First-principles data

Sr2Pd2Mn2SiGe3 [C2]
functional: PBEsol
formation energy referenced to the I-4m2 phases of SrPdMnGe2 and SrPdMnSi2: -0.289 meV atom⁻¹
Poisson's ratio (Voigt–Reuss–Hill average): 0.268
speed of sound (longitudinal, polycrystalline): 4.614 km s⁻¹
isotropic aggregate V_S: 2.598 km s⁻¹
elastic Debye temperature θ_D: 324.2 K